{"compound": "GeNb₂O₆", "space_group": "Cc", "method": "r2SCAN", "remark": "signs depend on the cell's orientation", "electrons' part of the Pockels coefficient (r13) [pm/V]": 0.59, "electrons' part of the Pockels coefficient (r53) [pm/V]": 0.63, "electrons' part of the Pockels coefficient (r11) [pm/V]": 0.27, "electrons' part of the Pockels coefficient (r51) [pm/V]": 0.64, "electrons' part of the Pockels coefficient (r62) [pm/V]": 0.20, "electrons' part of the Pockels coefficient (r42) [pm/V]": -0.08}
{"compound": "Lu₅Y₁₁O₂₄", "space_group": "P1", "method": "r2SCAN", "remark": "signs depend on the cell's orientation", "electrons' part of the Pockels coefficient (r31) [pm/V]": -0.02, "electrons' part of the Pockels coefficient (r21) [pm/V]": -0.02, "electrons' part of the Pockels coefficient (r32) [pm/V]": 0.00, "electrons' part of the Pockels coefficient (r62) [pm/V]": -0.02, "electrons' part of the Pockels coefficient (r53) [pm/V]": -0.02, "electrons' part of the Pockels coefficient (r22) [pm/V]": 0.00}
{"compound": "Ag2Ga2Se3S", "space_group": "C2", "method": "r2SCAN", "remark": "signs depend on the cell's orientation", "electrons' part of the Pockels coefficient (r12) [pm/V]": 2.16, "electrons' part of the Pockels coefficient (r32) [pm/V]": -1.62, "electrons' part of the Pockels coefficient (r43) [pm/V]": -1.60, "electrons' part of the Pockels coefficient (r61) [pm/V]": 2.08, "electrons' part of the Pockels coefficient (r63) [pm/V]": -1.71, "electrons' part of the Pockels coefficient (r52) [pm/V]": -1.72}
{"compound": "ZnInF₄", "space_group": "P1", "method": "r2SCAN", "remark": "signs depend on the cell's orientation", "electrons' part of the Pockels coefficient (r61) [pm/V]": 0.22, "electrons' part of the Pockels coefficient (r21) [pm/V]": 0.02, "electrons' part of the Pockels coefficient (r13) [pm/V]": 0.02, "electrons' part of the Pockels coefficient (r11) [pm/V]": 0.13, "electrons' part of the Pockels coefficient (r41) [pm/V]": -0.05, "electrons' part of the Pockels coefficient (r33) [pm/V]": -0.14}
{"compound": "Ba₄SbAsO", "space_group": "I4mm", "method": "r2SCAN and r2SCAN+rVV10", "remark": "signs depend on the cell's orientation", "electrons' part of the Pockels coefficient (r33) [pm/V]": -2.68, "electrons' part of the Pockels coefficient (r51) [pm/V]": 1.17, "electrons' part of the Pockels coefficient (r13) [pm/V]": 1.13}
{"compound": "WO₃", "space_group": "P2₁2₁2₁", "method": "r2SCAN", "remark": "signs depend on the cell's orientation", "electrons' part of the Pockels coefficient (r63) [pm/V]": 0.04, "electrons' part of the Pockels coefficient (r41) [pm/V]": 0.04, "electrons' part of the Pockels coefficient (r52) [pm/V]": 0.05}
{"compound": "InGeSbO₆", "space_group": "P4₂nm", "method": "r2SCAN", "remark": "signs depend on the cell's orientation", "electrons' part of the Pockels coefficient (r33) [pm/V]": 0.17, "electrons' part of the Pockels coefficient (r13) [pm/V]": -0.12, "electrons' part of the Pockels coefficient (r51) [pm/V]": -0.11}
{"compound": "ordered Mg₀.₂₅Zn₀.₇₅S", "space_group": "Pm", "method": "r2SCAN", "remark": "signs depend on the cell's orientation", "electrons' part of the Pockels coefficient (r11) [pm/V]": 1.09, "electrons' part of the Pockels coefficient (r33) [pm/V]": -0.55, "electrons' part of the Pockels coefficient (r42) [pm/V]": 0.48, "electrons' part of the Pockels coefficient (r21) [pm/V]": -0.52, "electrons' part of the Pockels coefficient (r23) [pm/V]": 0.47, "electrons' part of the Pockels coefficient (r62) [pm/V]": -0.52}